Calculated properties

* amorphous Ti38Zr33Nb29 oxide: r2SCAN+rVV10 (remark: a learned potential made the glass) phonon entropy S_ph (T = 300 K) 2.18 k_B per atom, vibrational zero-point energy 72.2 meV per atom
* non-crystalline Si0.75Zr0.17B0.08O1.96: r2SCAN+rVV10 (remark: a learned potential made the glass; the cells have voids) phonon entropy S_ph (T = 300 K) 1.82 k_B per atom, vibrational zero-point energy 100 meV per atom
* a-Fe0.83Si0.07B0.1: r2SCAN (remark: a learned potential made the glass) phonon entropy S_ph (T = 300 K) 3.15 k_B per atom, vibrational zero-point energy 44.6 meV per atom
* non-crystalline As0.26S0.74: r2SCAN+rVV10 (remark: a learned potential made the glass) phonon entropy S_ph (T = 300 K) 4.04 k_B per atom, vibrational zero-point energy 39.5 meV per atom
* amorphous Al56Si44 oxynitride with 29% N: r2SCAN+rVV10 (remark: a learned potential made the glass) phonon entropy S_ph (T = 300 K) 1.49 k_B per atom, vibrational zero-point energy 99.3 meV per atom
* non-crystalline Ge0.11Se0.81S0.08: r2SCAN+rVV10 (remark: a learned potential made the glass) phonon entropy S_ph (T = 300 K) 5.10 k_B per atom, vibrational zero-point energy 27.3 meV per atom
* amorphous Al52Ti26Zr13Bi9 oxide: r2SCAN+rVV10 (remark: a learned potential made the glass) phonon entropy S_ph (T = 300 K) 1.95 k_B per atom, vibrational zero-point energy 79.8 meV per atom
* amorphous Zn46Ge29Sn25 oxide: r2SCAN+rVV10 (remark: a learned potential made the glass) phonon entropy S_ph (T = 300 K) 2.49 k_B per atom, vibrational zero-point energy 68.2 meV per atom
* non-crystalline Ge0.34As0.28Te0.38: r2SCAN+rVV10 (remark: a learned potential made the glass) phonon entropy S_ph (T = 300 K) 5.09 k_B per atom, vibrational zero-point energy 24.4 meV per atom
* non-crystalline Si0.85Al0.09Sr0.06O1.895: r2SCAN+rVV10 (remark: a learned potential made the glass) phonon entropy S_ph (T = 300 K) 1.76 k_B per atom, vibrational zero-point energy 101 meV per atom
* non-crystalline In0.09As0.34Se0.57: r2SCAN+rVV10 (remark: a learned potential made the glass) phonon entropy S_ph (T = 300 K) 5.04 k_B per atom, vibrational zero-point energy 25.5 meV per atom
* non-crystalline Ta0.5Bi0.26Nb0.24O2.24: r2SCAN+rVV10 (remark: a learned potential made the glass) phonon entropy S_ph (T = 300 K) 2.66 k_B per atom, vibrational zero-point energy 67.1 meV per atom
* non-crystalline AlLaOxNy (Al:La = 60:40, O:N = 56:44): r2SCAN+rVV10 (remark: a learned potential made the glass) phonon entropy S_ph (T = 300 K) 2.25 k_B per atom, vibrational zero-point energy 74.4 meV per atom
* non-crystalline In0.43Zn0.39Sn0.18O1.4: r2SCAN+rVV10 (remark: a learned potential made the glass) phonon entropy S_ph (T = 300 K) 2.69 k_B per atom, vibrational zero-point energy 60.7 meV per atom
* non-crystalline Hf0.42Al0.25La0.21Zr0.12O1.77: r2SCAN+rVV10 (remark: a learned potential made the glass) phonon entropy S_ph (T = 300 K) 2.38 k_B per atom, vibrational zero-point energy 69.1 meV per atom
* a-Ni0.75Cu0.17Si0.08: r2SCAN (remark: a learned potential made the glass; some cells are partly ordered) phonon entropy S_ph (T = 300 K) 3.58 k_B per atom, vibrational zero-point energy 37.5 meV per atom
* non-crystalline Hf0.44Zr0.38Y0.18O1.91: r2SCAN+rVV10 (remark: a learned potential made the glass) phonon entropy S_ph (T = 300 K) 2.39 k_B per atom, vibrational zero-point energy 66.3 meV per atom
* non-crystalline Sn0.65In0.2W0.15O2.05: r2SCAN+rVV10 (remark: a learned potential made the glass) phonon entropy S_ph (T = 300 K) 2.45 k_B per atom, vibrational zero-point energy 68.9 meV per atom
* non-crystalline As0.26Se0.43S0.31: r2SCAN+rVV10 (remark: a learned potential made the glass) phonon entropy S_ph (T = 300 K) 4.70 k_B per atom, vibrational zero-point energy 31.0 meV per atom
* non-crystalline Si0.43La0.24Nb0.19Al0.14O1.905: r2SCAN+rVV10 (remark: a learned potential made the glass) phonon entropy S_ph (T = 300 K) 2.14 k_B per atom, vibrational zero-point energy 84.5 meV per atom
* Nb11.6La11.3Zr10.3O66.7 glass: r2SCAN+rVV10 (remark: a learned potential made the glass) phonon entropy S_ph (T = 300 K) 2.56 k_B per atom, vibrational zero-point energy 64.3 meV per atom
* non-crystalline Ta0.66Nb0.18Zr0.11La0.05O2.395: r2SCAN+rVV10 (remark: a learned potential made the glass) phonon entropy S_ph (T = 300 K) 2.43 k_B per atom, vibrational zero-point energy 70.9 meV per atom
* amorphous Zr64Si36 oxide: r2SCAN+rVV10 (remark: a learned potential made the glass) phonon entropy S_ph (T = 300 K) 2.04 k_B per atom, vibrational zero-point energy 81.2 meV per atom
* amorphous B53Si41P6 oxide: r2SCAN+rVV10 (remark: a learned potential made the glass; the cells have voids) phonon entropy S_ph (T = 300 K) 1.67 k_B per atom, vibrational zero-point energy 118 meV per atom